First-principles data

Calculations on tetragonal Al₃Au₄GeSr₂ (space group P4̄m2) with r2SCAN yield an energy above hull (E_hull) of 55 meV per atom, a cohesive energy of the solid of 3.83 eV atom⁻¹, a total DOS at the Fermi energy of 0.36 per eV per atom, an unrenormalized Sommerfeld coefficient γ0 of 8.5 mJ/(mol K²), a density ρ of 8.72 g/cm3 and a formation energy with SOC of -0.665 eV atom⁻¹. With r2SCAN, we obtain for Zr2Cr3Si (space group Cmcm) an energy above hull (E_hull) of 208 meV per atom, a cohesive energy of the solid of 4.62 eV atom⁻¹, a total DOS at the Fermi energy of 0.69 per eV per atom, an unrenormalized Sommerfeld coefficient γ0 of 9.78 mJ/(mol K²) and a density ρ of 6.20 g/cm3.